DFT results

1. tetragonal K2Na4Be2O5 (P42/mnm): r2SCAN meta-GGA theoretical Eg (direct) 3.21 eV
2. SbPS4 (P-1), F on S's site, site 2i at 0.24 0.63 0.66: r2SCAN+rVV10 with HSE06 band edges (+/-) charge transition level above the VBM 1.60 eV, (+/-) charge transition level below the CBM 1.15 eV
3. TiSi5C6 (P3m1): GFN1-xTB (tight binding) hole effective mass (harmonic mean over directions) 1.308 mₑ
4. face-centered cubic Zr: r2SCAN meta-GGA L* 79, CIELAB a* (+ red, − green) 2, CIELAB b* 2, chroma in the CIE L*a*b* colour space 3